Computed values

r²SCAN+rVV10 predicts that rhombohedral perovskite cesium germanium bromide has a cell volume (hexagonal axes, 15 atoms) of 522.8 Å³.
PET-MAD-S 1.6 (machine-learned potential) gives rhombohedral HfSi2N4 (R3m) a volume of the unit cell (hexagonal axes, 42 atoms) of 422.3 Å³ and a volume per atom of 10.05 Å³.
r2SCAN gives cubic RuNiSi (F-43m) a unit cell volume (Z = 4) of 163.7 Å³ and a volume per atom of 13.64 Å³.
BEEF-vdW gives hexagonal La12PdAuIn4 (P-62m) a cell volume (18 atoms) of 586.8 Å³ and a volume per atom of 32.60 Å³.
r2SCAN predicts that rhombohedral Pb26BeS27 (R3m) has a unit cell volume (hexagonal axes, Z = 3) of 4314 Å³.
r²SCAN+D3(BJ) gives hexagonal MoSTe (P63mc) a cell volume of 126.8 Å³ and a number of formula units Z of 2.
r2SCAN predicts that SrCa5O6 (C2/m) has a volume of the unit cell (Z = 2) of 344.4 Å³.
PBEsol predicts that Sc6CoNi (Fmmm) has a cell volume (32 atoms) of 622.1 Å³ and a volume per atom of 19.44 Å³.
PET-OMat-S (machine-learned potential) predicts that orthorhombic Ag2PdSn (Pmmn) has a unit-cell volume of 145.7 Å³ and a number of formula units Z of 2.
r²SCAN+rVV10 predicts that orthorhombic KMnNi3As3 (Cmcm) has a cell volume (32 atoms) of 530.2 Å³.
LDA gives hexagonal CsBa2PCl2 (P-6m2) a cell volume (Z = 1) of 204.8 Å³ and a volume per atom of 34.13 Å³.
r²SCAN+rVV10 predicts that orthorhombic Ca6BiSb3 (Cmc21) has a conventional cell volume (Z = 4) of 1430 Å³.
r2SCAN predicts that monoclinic NaLiSb2O4 (Pc) has a volume of the unit cell of 277.8 Å³ and a number of formula units Z of 2.
HISS gives orthorhombic Ni2C (Pnnm) a volume of the unit cell of 55.06 Å³ and a number of atoms in the cell of 6.
r²SCAN+D3(BJ) predicts that triclinic Zr4I4BrCl3 (P1) has a conventional cell volume of 345.7 Å³ and a number of formula units Z of 1.
PET-OMat-S (machine-learned potential) predicts that tetragonal Nb3SnS8 (P-4m2) has a unit cell volume of 240.9 Å³ and a number of formula units Z of 1.
PET-OMat-S+D3(BJ) (machine-learned potential) gives cubic tin nitride (Sn3N4) (I-43d) a cell volume V of 413.8 Å³ and a number of formula units Z of 4.
PET-OMat-S (machine-learned potential) gives diamond-cubic germanium (Fd-3m) a conventional cell volume of 191.9 Å³ and a number of atoms in the cell of 8.
LDA predicts that L21 TiNi2In has a cell volume (16 atoms) of 212.5 Å³ and a volume per atom of 13.28 Å³.
BEEF-vdW gives monoclinic Ba2Ag5SbSe5S (Cm) a unit-cell volume of 751.6 Å³ and a number of formula units Z of 2.
r²SCAN+SOC predicts that tetragonal LaPt2Ge2 (I4/mmm) has a unit-cell volume of 196.3 Å³ and a number of atoms in the cell of 10.
rSCAN gives cubic Cs2NaCoC6N6 (Fm-3m) a unit cell volume (64 atoms) of 1273 Å³.
PET-MAD-S 1.6 (machine-learned potential) gives trigonal Ag4In3GaO8 (P-3m1) a cell volume V of 224.5 Å³ and a number of formula units Z of 1.
PBE+D3(BJ) gives 1T-hafnium diselenide (P-3m1) a unit cell volume (3 atoms) of 72.59 Å³.